Computed values

According to PBE, C1 Nb1 P1 V1 (R3m) has a unit cell volume (hexagonal axes) of 151.4 Å³ and a number of atoms in the cell of 12.
At the LAK level, Nb1 Sb2 Ta5 (P-4m2) shows a volume of the conventional unit cell of 152.5 Å³, a number of formula units Z of 1 and a volume per atom of 19.06 Å³.